Calculated properties

formula & space group & theory & remark & formation energy per atom [eV per atom] \\
\hline
CsCl-type TlTm & - & r²SCAN & - & -0.4 \\
PtAgCu2 & P2/m & LDA & - & 0.0 \\
AgSn$_3$Te$_4$ & #13 & r2SCAN+rVV10 & - & -0.2 \\
Ir$_2$Mg$_2$TiZn$_2$Zr & #115 & GGA-PBEsol & - & -0.4 \\
Ag$_3$GaIn$_2$Se$_6$ & #12 & HSE & doubtful: it includes the strain energy of another functional's geometry & -0.4 \\
AsIn$_{10}$N$_2$P$_5$Sb$_2$ & #6 & PET-OMAD-S (machine-learned potential) & - & 0.0 \\
B$_2$Fe$_6$Ga & #71 & r²SCAN & - & -0.1 \\
PaCo5P2 & Immm & r²SCAN & - & -0.6 \\
CdGeO$_3$ & #167 & r²SCAN & - & -1.6 \\
Cd$_2$GeP$_3$SbSi & #1 & SCAN & doubtful: it includes the strain energy of another functional's geometry & -0.1 \\
CrRuFeGa & F-43m & WC & - & -0.1 \\
D03 TaW$_3$ & - & r²SCAN & - & -0.1 \\
Pd2Ni3In3 & P-62m & r²SCAN & - & -0.2 \\
Br$_5$CaClPb$_2$ & #8 & r2SCAN+D3(BJ) & doubtful: it includes the strain energy of another functional's geometry & -1.7 \\
CaLaMnSnO6 & P1 & r2SCAN+U & - & -2.8 \\
CdN$_2$Zr & #141 & HSE & doubtful: it includes the strain energy of another functional's geometry & -0.8 \\